orthorhombic MoPAs (space group Cmc21) ((001) plane strained biaxially by -2.25%) was studied in PBEsol+DMFT, where its electronic heat capacity coefficient γ equals 1.287 mJ/(mol K²).
Within PBEsol+DMFT, trigonal In3Ni2Co (space group P-3m1) is found to have an electronic heat capacity coefficient γ of 17.322 mJ/(mol K²).
triclinic V2BaSb2 (space group P-1) was studied in PET-OMat, harmonic, at constant volume, on a structure that the potential relaxed and DFT didn't, where its harmonic heat capacity at 298 K by a learned potential equals 118.5 J/(mol K).
Zn3GaRhO6 (space group R3m) was studied in r2SCAN meta-GGA, where its isochoric heat capacity (50 K) equals 30 J/(mol K), its isochoric heat capacity (100 K) equals 82 J/(mol K), its isochoric heat capacity (200 K) equals 164 J/(mol K), its isochoric heat capacity (298 K) equals 209 J/(mol K), its isochoric heat capacity (600 K) equals 254 J/(mol K) and its isochoric heat capacity (1000 K) equals 267 J/(mol K).
Within PBEsol+DMFT, rhombohedral Al3CuTi2 (space group R-3m) ((11-20) plane strained biaxially by +2.25%) is found to have an electronic heat capacity coefficient γ of 18.816 mJ/(mol K²).
Within r2SCAN+rVV10, Ba3SiS5 (space group I4/mcm) is found to have an isochoric heat capacity (50 K) of 79.2 J/(mol K), an isochoric heat capacity (100 K) of 140.4 J/(mol K), an isochoric heat capacity (200 K) of 186.3 J/(mol K), an isochoric heat capacity (298 K) of 203.4 J/(mol K), an isochoric heat capacity (600 K) of 218.7 J/(mol K) and an isochoric heat capacity (1000 K) of 222.3 J/(mol K).
tetragonal Cu2PtCo (space group P4mm) was studied in PBEsol+DMFT, where its electronic heat capacity coefficient γ equals 51.56 mJ/(mol K²).
Nb5N6 (space group P63/mcm) was studied in r2SCAN meta-GGA, where its specific heat at 300 K equals 0.377 J/(g K) and its electrons part of heat capacity equals 2 J/(mol K).
Within r2SCAN meta-GGA, orthorhombic SnPdSr2 (space group Amm2) is found to have an energy above hull of 106 meV/atom, a cohesive energy of 3.41 eV/atom, a states at Fermi level of 0.60 per eV per atom, an unenhanced Sommerfeld coefficient of 5.64 mJ/(mol K²), a density of 5.16 g/cm³ and a formation energy with spin-orbit coupling of -0.667 eV/atom.
Within r2SCAN meta-GGA, monoclinic AlAu3Pd6 (space group P21/m) is found to have an energy above hull of 1 meV/atom, a cohesive energy of 4.17 eV/atom, a states at Fermi level of 0.49 per eV per atom, an unenhanced Sommerfeld coefficient of 11.5 mJ/(mol K²), a density of 13.43 g/cm³ and a formation energy with spin-orbit coupling of -0.330 eV/atom.
orthorhombic PuRb2CsCl5 (space group Immm) was studied in r2SCAN+rVV10, where its energy above hull equals 65 meV/atom, its cohesive energy equals 3.67 eV/atom, its states at Fermi level equals 0.14 per eV per atom, its unenhanced Sommerfeld coefficient equals 3.06 mJ/(mol K²), its density equals 3.69 g/cm³ and its formation energy with spin-orbit coupling equals -2.216 eV/atom.
trigonal ZnFeV (space group P3m1) was studied in r2SCAN meta-GGA, where its energy above hull equals 94 meV/atom, its cohesive energy equals 3.63 eV/atom, its states at Fermi level equals 0.53 per eV per atom, its unenhanced Sommerfeld coefficient equals 3.72 mJ/(mol K²) and its density equals 7.50 g/cm³.
CoSn was studied in r2SCAN meta-GGA, where its volume change on forming from the elements equals -13.1 %, its heat of formation equals -2.34 kJ/mol and its energy above competing phases equals -1.94 kJ/mol.
Within r2SCAN meta-GGA, cubic Os2FrO6 (space group Fd-3m) is found to have an energy above hull of 0.0 meV/atom, a states at Fermi level of 0.27 per eV per atom, an unenhanced Sommerfeld coefficient of 5.76 mJ/(mol K²), a density of 8.81 g/cm³ and a formation energy with spin-orbit coupling of -1.353 eV/atom.
The (110) facet of tetragonal AlCuIrRu (space group P4mm) (thickness t = 10.1 Å) was studied in PBEsol+DMFT, where its electronic heat capacity coefficient γ equals 7.908 mJ/(mol K²).
Within r2SCAN meta-GGA, hexagonal scandium monoselenide (ScSe) (space group P63/mmc) is found to have an energy above hull of 103 meV/atom, a cohesive energy of 5.01 eV/atom, a states at Fermi level of 0.27 per eV per atom, an unenhanced Sommerfeld coefficient of 1.26 mJ/(mol K²) and a density of 4.97 g/cm³.
Within r2SCAN meta-GGA, orthorhombic Ga7Co5Zr (space group Imm2) is found to have an energy above hull of 45 meV/atom, a cohesive energy of 4.04 eV/atom, a states at Fermi level of 0.48 per eV per atom, an unenhanced Sommerfeld coefficient of 14.8 mJ/(mol K²) and a density of 8.24 g/cm³.
orthorhombic Ta3B4 (space group Immm) was studied in r2SCAN meta-GGA, where its vibrational entropy (50 K) equals 4.9 J/(mol K), its vibrational entropy (100 K) equals 28.0 J/(mol K), its vibrational entropy (200 K) equals 75.6 J/(mol K), its vibrational entropy (298 K) equals 119.0 J/(mol K), its vibrational entropy (600 K) equals 218.4 J/(mol K) and its vibrational entropy (1000 K) equals 302.4 J/(mol K).
Within r2SCAN+U, cubic Fe7CoSr8O24 (space group Pm-3m) is found to have an energy above hull of 11 meV/atom, a states at Fermi level of 0.12 per eV per atom, an unenhanced Sommerfeld coefficient of 10.8 mJ/(mol K²) and a density of 5.60 g/cm³.
tetragonal InPd6Mn (space group P4/mmm) was studied in r2SCAN meta-GGA, where its energy above hull equals 20 meV/atom, its cohesive energy equals 4.19 eV/atom, its states at Fermi level equals 0.79 per eV per atom, its unenhanced Sommerfeld coefficient equals 14.80 mJ/(mol K²) and its density equals 10.9 g/cm³.
orthorhombic Co2Ca2GeN (space group Immm) was studied in PBEsol+DMFT, where its electronic heat capacity coefficient γ equals 12.390 mJ/(mol K²).
melt-quenched amorphous Ge33Te40Se27 was studied in r2SCAN+rVV10 (remark: a learned potential made the glass), where its vibrational entropy at 300 K equals 5.32 k_B per atom and its zero-point energy equals 23.5 meV/atom.
Zr2Ta3Ir (space group P63/mmc) was studied in r2SCAN meta-GGA, where its energy above hull equals 0.0 meV/atom, its cohesive energy equals 7.48 eV/atom, its states at Fermi level equals 0.58 per eV per atom, its unenhanced Sommerfeld coefficient equals 8.16 mJ/(mol K²), its density equals 13.14 g/cm³ and its formation energy with spin-orbit coupling equals -0.426 eV/atom.
The (110) surface of Ir3CoSi2 (space group Pmc21) (6.9 Å film) was studied in PBEsol+DMFT, where its electronic heat capacity coefficient γ equals 23.796 mJ/(mol K²).